Y2CoReCSi2 (space group Cm, monoclinic) by PET-OMat-S (machine-learned potential) → cell volume V (Z = 2) 230.3 Å³
Mn2Ni4AlSi (space group R-3m, rhombohedral) by r2SCAN meta-GGA → cell volume V (hexagonal axes, Z = 3) 279.8 Å³
Sn2Re2STe7 (space group P3m1, trigonal) by r2SCAN+rVV10 → cell volume V 330.6 Å³, number of formula units Z 1
GaAl4InP3Sb3 (space group Pm) by GGA-PBEsol → cell volume V 302.6 Å³, number of formula units Z 1
MoAs23Te24Se23Br (space group P1, triclinic) by r2SCAN+rVV10 → cell volume V (Z = 1) 2086 Å³
Sc3Ru2Ni (space group P4/mmm, tetragonal) by SevenNet-0 (machine-learned potential) → cell volume V 98.54 Å³, number of formula units Z 1
ZnSc2Se4 spinel by r2SCAN+rVV10 → cell volume V 1315 Å³, number of formula units Z 8, volume per atom 23.48 Å³
Mo2TiVO8 (space group Cmmm, orthorhombic) by r2SCAN meta-GGA (remark: not the ground state) → cell volume V 254.5 Å³, number of atoms in the cell 24, volume per atom 10.60 Å³
wurtzite InN (space group P63mc) by GGA-PBEsol → cell volume V 61.90 Å³, number of atoms in the cell 4
TlCrI3 (space group C2/c, monoclinic) by r2SCAN meta-GGA → cell volume V (20 atoms) 779.8 Å³
divanadium carbide (space group P-3m1, trigonal) by r2SCAN+rVV10 → cell volume V 32.07 Å³, number of atoms in the cell 3
BaMg2Hg3O6 (space group C2/m) by MACE-MPA-0 (machine-learned potential) → cell volume V 404.9 Å³, number of formula units Z 2
brownmillerite dicalcium aluminate by r2SCAN meta-GGA → cell volume V (36 atoms) 406.1 Å³, volume per atom 11.28 Å³
SrErF5 (space group C2/c, monoclinic) by r2SCAN+rVV10 → cell volume V (Z = 4) 366.0 Å³
HfTeCl2 (space group R3m, rhombohedral) by GGA-PBEsol → cell volume V (hexagonal axes, Z = 3) 259.7 Å³
NiCl6F2 (space group C2/m, monoclinic) by r2SCAN+U+rVV10 → cell volume V 364.1 Å³, number of formula units Z 2
VWTaC3 (space group P3m1, trigonal) by GGA-PBE → cell volume V (Z = 1) 61.24 Å³, volume per atom 10.21 Å³
cesium bismuth telluride (space group C2/m, monoclinic) by GGA-PBEsol → cell volume V 3174 Å³, number of atoms in the cell 88
TiHfO4 (space group Pmn21) by GGA-PBE → cell volume V 228.0 Å³, number of formula units Z 2
α-quartz silica (space group P3221, trigonal) by SevenNet-l3i5 (machine-learned potential) → cell volume V (9 atoms) 120.7 Å³, volume per atom 13.42 Å³
Sc6Ga2O (space group Fm-3m, cubic) by SevenNet-0 (machine-learned potential) → cell volume V 662.2 Å³, number of atoms in the cell 36, volume per atom 18.40 Å³
Rh2CuAl (space group Fm-3m, cubic) by SCAN → cell volume V 203.9 Å³, number of formula units Z 4, volume per atom 12.75 Å³
NaCl-type tin(II) telluride by r2SCAN meta-GGA → cell volume V (Z = 4) 258.5 Å³
SrLa6Al2ThN6 (space group Amm2, orthorhombic) by r2SCAN meta-GGA → cell volume V 669.4 Å³, number of atoms in the cell 32